Simulation summary

crystal & space group & theory & unit-cell volume (Z = 4) [Å³] & volume per atom [Å³] \\
\hline
PtBe & P213 & DFT (r2SCAN) & 94.56 & 11.82 \\